Simulation summary

| Compound | Symmetry | System | Method | Remark | Result |
|---|---|---|---|---|---|
| Hf-Nb-Rh compound HfNbRh6 | P4/mmm | - | r²SCAN | - | Hf 5d partial density of states at the Fermi level per eV per Hf atom 0.29; Nb 4d partial density of states at the Fermi level per eV per Nb atom 0.35; Rh 4d partial density of states at the Fermi level per eV per Rh atom 0.53 |
| CaTiTeO6 | P-31c | mobile holes (h⁺) | HSE06 + SOC | The holes are so heavy that they may hop rather than move in bands, which the calculation assumes | absolute Seebeck coefficient S(T = 900 K) at doping level N = 1e+18 cm⁻³ 879 μV/K; absolute Seebeck coefficient S(T = 900 K) at doping level N = 1e+19 cm⁻³ 681 μV/K; absolute Seebeck coefficient S(T = 900 K) at doping level N = 1e+20 cm⁻³ 482 μV/K; absolute Seebeck coefficient S(T = 900 K) at doping level N = 1e+21 cm⁻³ 283 μV/K |
| rubidium sodium copper arsenide RbNa2Cu3As2 | R-3m | - | r²SCAN | - | Na quadrupolar coupling constant C_Q (absolute value) 2.37 MHz; highest ν_NQR(Na) 1.19 MHz; electric field gradient V_zz at Cu -7.73 ×10²¹ V/m²; quadrupole asymmetry parameter for copper 0.07; Cu quadrupolar coupling constant C_Q (absolute value) 41.1 MHz; highest ν_NQR(Cu) 20.6 MHz |
| scandium indium zirconium selenide Sc3In3ZrSe8 | R-3m | - | r2SCAN+rVV10 | - | rms displacement of Se along c at 298 K 0.104 Å; rms displacement of Se perpendicular to c at 298 K 0.094 Å |
| C16H15BrN2O2 | P21 | - | r2SCAN+rVV10 | - | electric field gradient V_zz at Br 74.2 ×10²¹ V/m²; quadrupole asymmetry parameter for bromine 0.12; Br quadrupolar coupling constant C_Q (absolute value) 554 MHz; highest ν_NQR(Br) 278 MHz |
| cadmium zinc selenide CdZnSe2 | P63mc | - | r²SCAN | - | enthalpy of formation -0.78 eV/atom |
| manganese aluminum boride Mn3AlB4 | Pmmm | Ga substitutional on B (8-fold site), 1-in-16 replacement | PBEsol | - | density of states N(E) averaged over approximately E_F ± 0.4 eV 0.563 states/eV per atom; spin polarization near E_F 10.88 %; total spin magnetic moment of the cell 8.284 μB; highest spin moment of any atom 1.571 μB |
| HfMnSi | Pnma | (210) surface | r²SCAN | - | E_vac − E_F 4.43 eV |
| magnesium zinc oxide Mg3ZnO4 | Cmmm | vacant Mg site, 2a site (0, 0, 0), most favorable growth conditions for the defect | r2SCAN with HSE06 band edges | - | formation energy with the Fermi level at midgap 0.93 eV |
| calcium aluminum selenide CaAl2Se4 | Cccm | at T = 600 K | r2SCAN+rVV10 | - | median velocity of phonons carrying heat along the best-conducting direction 1.8 km/s; median phonon scattering time for heat-carrying modes in the direction of best heat conduction 2.7 ps |
| sodium copper manganese bromide Na2CuMnBr6 | P1 | - | HSE06 | - | calculated E_g (direct) 1.80 eV |
| W-Mo compound WMo | P42/mmc | - | r2SCAN+SOC | - | mean atomic volume 16.0 Å³ per atom |